Simulation summary

At the r2SCAN with the coupling to phonons level, Zr2SiN (space group P63/mmc) shows a r2SCAN electronic specific heat coefficient γ, including any spin-orbit correction of 6.54 mJ/(mol K²).
According to r²SCAN, orthorhombic Fe3Co2Ni3 (space group Immm, orthorhombic) has a mean net atomic charge of Fe from Bader analysis of 0.32 e, a mean net atomic charge of Co from Bader analysis of -0.03 e and a mean net atomic charge of Ni from Bader analysis of -0.30 e.